First-principles data

Formula; Space group; Functional; Cell volume (hexagonal axes) [Å³]; Number of formula units Z
rhombohedral Ti3W10C13; R-3m, rhombohedral; r2SCAN; 801.8; 3